Computed values

1. ZnIr2Ga in No. 225, on the lattice of ZnCo2Ga: HSE lowest zone-center optical phonon frequency (negative if imaginary) 219.4 cm-1
2. LiNbIrTl in No. 216: GGA-PBEsol lowest zone-center optical phonon frequency (negative if imaginary) 148.4 cm-1, extraordinary minus ordinary refractive index 0.000
3. half-Heusler ScRhTe, +2.25% biaxial strain in the (001) plane: PET-MAD-S 1.6+D3(BJ) (machine-learned potential) lowest zone-center optical phonon frequency (negative if imaginary) 168.1 cm-1
4. FeCoNi3 in No. 160: PET-OMat-S (machine-learned potential) lowest zone-center optical phonon frequency (negative if imaginary) 87.71 cm-1
5. double perovskite Ba2MgWO6 in Fm-3m: r²SCAN lowest zone-center optical phonon frequency (negative if imaginary) 122.5 cm-1, average high-frequency dielectric constant 4.223, mean long-wavelength refractive index 2.055, extraordinary minus ordinary refractive index 0.000
6. Sc2GaSb in No. 63: GGA-PBEsol lowest zone-center optical phonon frequency (negative if imaginary) 49.61 cm-1
7. Ag10PtAu in No. 69: MACE-MPA-0 (machine-learned potential) lowest zone-center optical phonon frequency (negative if imaginary) 42.19 cm-1
8. GdCuO2 in No. 194, -1% biaxial strain in the (0001) plane: HSE lowest zone-center optical phonon frequency (negative if imaginary) 31.39 cm-1
9. CuC2NH2Br in No. 2, +1.2% biaxial strain in the (010) plane: HSE06+D3(BJ) lowest zone-center optical phonon frequency (negative if imaginary) 46.63 cm-1
10. Ag4Al in No. 71, at 5 GPa: r²SCAN lowest zone-center optical phonon frequency (negative if imaginary) 63.42 cm-1
11. 4H-SnS2 in No. 186, +1.8% shear strain between [0001] and [1-100]: HSE06+D3 lowest zone-center optical phonon frequency (negative if imaginary) 21.23 cm-1
12. Ta2Ti3CN4 in No. 156: GGA-PBEsol lowest zone-center optical phonon frequency (negative if imaginary) 73.50 cm-1